First-principles data

monoclinic Zn2MgTeO6 [C2/c] was studied in r2SCAN meta-GGA, where its Mg-site V_zz equals 1.29 ×10²¹ V/m², its electric field gradient asymmetry η at the magnesium nucleus equals 0.31, its modulus of the magnesium nuclear quadrupole coupling e²Qq/h equals 6.21 MHz, its frequency of the uppermost Mg NQR line equals 1.83 MHz, its Zn-site V_zz equals -2.81 ×10²¹ V/m² and its electric field gradient asymmetry η at the zinc nucleus equals 0.88.